With an independent-particle absorption spectrum (r2SCAN+D4, shifted to HSE06's gap), we obtain for ThTe2Br2 in P-1 an independent-particle electronic dielectric constant of 5.78, a static birefringence Δn (IPA) of 0.383, a long-wavelength refractive index (IPA) of 2.40 and a calculated blueshift of the optical absorption onset from the electronic band gap of 0.11 eV. With r2SCAN with independent particles and HSE06's gap, we obtain for F9Hg6PTe4 in P1 an independent-particle electronic dielectric constant of 3.98, a reciprocal dispersive power of 12.6, a spread of the absorption onset energy E_onset between polarisations of 0.36 eV and a linear absorption coefficient at a wavelength of 589 nm of 0.00 per μm. With r2SCAN+rVV10 with independent particles and r2SCAN+rVV10's gap, we obtain for GeTe2 in I-42d an independent-particle electronic dielectric constant of 12.03 and a spread of the absorption onset energy E_onset between polarisations of 0.01 eV. With r2SCAN with independent particles and HSE06's gap, we obtain for BaTi2O5 in C2/m an independent-particle electronic dielectric constant of 4.75, a reciprocal dispersive power of 22.4, a spread of the absorption onset energy E_onset between polarisations of 0.44 eV and a linear absorption coefficient at a wavelength of 589 nm of 0.00 per μm. Calculations on the barium sulfide BaS2 in C2/c with r2SCAN+rVV10 with independent particles and HSE06's gap yield an independent-particle electronic dielectric constant of 4.71, a spread of the absorption onset energy E_onset between polarisations of 0.21 eV, a theoretical maximum solar cell efficiency for a film 500 nm thick of 4.9 % and a linear absorption coefficient at a wavelength of 589 nm of 0.00 per μm.